DFT results

Crystal; System; Method; Result
rutile SnO2; N(O)–V(O) complex; HSE06; "ε(2+/+) − Ev 1.38 eV; Ec − ε(2+/+) 1.46 eV"
6H-ZnS; S(i) defect, in the growth that favours it most; r2SCAN with HSE06 band edges; midgap formation energy 2.21 eV